DFT results

Calculations on V6IrGa in #200 with r2SCAN yield a formation energy relative to the convex hull of 12 meV atom⁻¹, a cohesive energy of 5.16 eV per atom, a total density of states (TDOS) at EF of 0.93 per eV per atom, a bare Sommerfeld coefficient of 17.52 mJ/(mol K²), a mass per unit volume of 8.79 g cm⁻³ and a ΔHf (incl. SOC) of -0.414 eV per atom.

With r2SCAN, harmonic, at constant volume, we obtain for OsGa3 in P42/mnm a harmonic heat capacity CV at 298 K (r2SCAN) of 94.0 J/(mol K).

With r2SCAN, we obtain for La3MgPd12 in #123 a formation energy relative to the convex hull of 15 meV atom⁻¹, a cohesive energy of 4.64 eV per atom, a total density of states (TDOS) at EF of 0.47 per eV per atom, a bare Sommerfeld coefficient of 17.6 mJ/(mol K²) and a mass per unit volume of 10.05 g cm⁻³.

With r2SCAN+rVV10, we obtain for EuSc2Te4 in P2/m a formation energy relative to the convex hull of 29 meV atom⁻¹, a cohesive energy of 4.55 eV per atom, a total density of states (TDOS) at EF of 0.17 per eV per atom, a bare Sommerfeld coefficient of 2.80 mJ/(mol K²), a mass per unit volume of 5.55 g cm⁻³ and a ΔHf (incl. SOC) of -1.567 eV per atom.

With r2SCAN, we obtain for Ba3MgSn3 in #12 a formation energy relative to the convex hull of 33 meV atom⁻¹, a cohesive energy of 3.27 eV per atom, a total density of states (TDOS) at EF of 0.16 per eV per atom, a bare Sommerfeld coefficient of 2.66 mJ/(mol K²), a mass per unit volume of 5.11 g cm⁻³ and a ΔHf (incl. SOC) of -0.753 eV per atom.

Calculations on CsRb2SiF7 in P4/mbm with r2SCAN yield a Cv (T = 50 K) of 88 J/(mol K), a Cv (T = 100 K) of 141 J/(mol K), a Cv (T = 200 K) of 197 J/(mol K), a Cv (T = 298 K) of 228 J/(mol K), a Cv (T = 600 K) of 260 J/(mol K) and a Cv (T = 1000 K) of 268 J/(mol K).

Calculations on LaRu2AlInB in #99 with PBEsol+DMFT yield a Sommerfeld constant of 5.244 mJ/(mol K²).

Calculations on LaCe2MoN5 in #140 with r2SCAN yield a formation energy relative to the convex hull of 20 meV atom⁻¹, a cohesive energy of 6.02 eV per atom, a total density of states (TDOS) at EF of 0.04 per eV per atom, a bare Sommerfeld coefficient of 0.81 mJ/(mol K²) and a mass per unit volume of 7.26 g cm⁻³.

Measurements on TaN (phase not stated) find a standard entropy of 42.7 J/(mol K) (298 K). With a learned potential, harmonic, on a structure that the potential relaxed and DFT didn't, we obtain for TaN in P-62m an upper-to-lower edge frequency ratio of the lowest phonon band gap (machine-learning potential, 1 if no gap) of 2.2, an EZP (ML potential) of 75.4 meV atom⁻¹ and a vibrational entropy at 298 K from a machine-learning potential of 35.8 J/(mol K).

Calculations on K2PtS2 in #71 with r2SCAN yield a S_vib at 50 K of 22.0 J/(mol K), a S_vib at 100 K of 64.0 J/(mol K), a S_vib at 200 K of 130.0 J/(mol K), a S_vib at 298 K of 175.0 J/(mol K), a S_vib at 600 K of 259.0 J/(mol K) and a S_vib at 1000 K of 322.0 J/(mol K).

Calculations on YTa2Ga4 in #139 with r2SCAN yield a formation energy relative to the convex hull of 50 meV atom⁻¹, a cohesive energy of 4.95 eV per atom, a total density of states (TDOS) at EF of 0.35 per eV per atom, a bare Sommerfeld coefficient of 5.81 mJ/(mol K²), a mass per unit volume of 9.74 g cm⁻³ and a ΔHf (incl. SOC) of -0.468 eV per atom.

Calculations on Pd6GaSe2 in #107 with r2SCAN yield a formation energy relative to the convex hull of 35 meV atom⁻¹, a cohesive energy of 3.98 eV per atom, a total density of states (TDOS) at EF of 0.44 per eV per atom, a bare Sommerfeld coefficient of 9.27 mJ/(mol K²) and a mass per unit volume of 9.38 g cm⁻³.